First-principles data

* AgBSe2 in Cm: r2SCAN+rVV10 minimum boron–selenium bond distance d_min 1.95 angstrom, minimum silver–boron bond distance d_min 2.59 angstrom
* ordered Zr0.75Ti0.25N in R-3m: r2SCAN bare conduction-electron plasma energy Ep 7.05 eV, lowest principal unscreened plasma frequency 6.99 eV, lowest bulk plasmon energy 3.11 eV, width of the transparent window on the high-energy side of the plasmon 0.00 eV, plasmonic figure of merit −ε′/ε″ at 633 nm 6.0, solar energy absorption of an opaque layer 15 %
* gasparite-(La) (LaAsO4): r2SCAN high-frequency dielectric constant ε∞ 3.58, lattice contribution to the static dielectric constant 9.67, RI 1.89, birefringence Δn 0.056, reflectance R (hν < Eg) 0.095, clamped-ion polarisability 9.21 Å³ per formula unit
* ordered Rb0.5K0.5SnBr3 in R3: r2SCAN+rVV10 number of electrons in occupied 5p states per Sn atom 1.5, number of electrons in occupied 4p states per Br atom 5.5, bromine 4p band centre (filled states only, valence band top at zero) -2.52 eV
* VCo6Ge6 in P6/mmm: optB86b-vdW density of states within about 0.4 eV of the Fermi energy 0.880 states/eV per atom, spin polarization near the Fermi level 6.89 %, maximum local spin moment 1.385 Bohr magnetons
* Zr2Ni4ZnAl in P-3m1: r2SCAN Zn quadrupolar coupling magnitude 20.6 MHz, highest NQR transition frequency for Zn 6.19 MHz, principal EFG component Vzz at the Al site 3.67 ×10²¹ V/m², EFG asymmetry (Al) 0.00, Al quadrupolar coupling magnitude 13.0 MHz, highest NQR transition frequency for Al 3.90 MHz
* Sr3AuSn3Bi2 in P-62m: r2SCAN+rVV10 interband ε2 at 3 eV 11, interband ε2 at 5 eV 6.7
* ZrBeC in P63/mmc: r2SCAN E_form -0.64 eV atom⁻¹
* ordered Hf0.5Zr0.5O2 in Pc, strontium on the hafnium site complexed with scandium on the hafnium site, ordered mixed crystal: r2SCAN (0/-) thermodynamic transition level above the valence band edge 0.22 eV, (-/3-) thermodynamic transition level above the valence band edge 0.77 eV
* Ta2Nb5Au in I4/mmm: r2SCAN mean net atomic charge of Ta from Bader analysis -0.03 e, mean net atomic charge of Nb from Bader analysis 0.33 e, mean net atomic charge of Au from Bader analysis -1.58 e
* MoMn2P12 in C2/c, (001) surface, ending in P over Mn: r2SCAN work function Φ 4.94 eV
* ScTiCu4ZnAl in P4/mmm: r2SCAN minimum copper–aluminum bond distance d_min 2.57 angstrom, minimum titanium–copper bond distance d_min 2.57 angstrom, minimum copper–zinc bond distance d_min 2.67 angstrom, minimum scandium–copper bond distance d_min 2.67 angstrom